SnPbSeTe in Pmc21 was studied in rVV10, where its conventional cell volume (Z = 2) equals 258.6 Å³.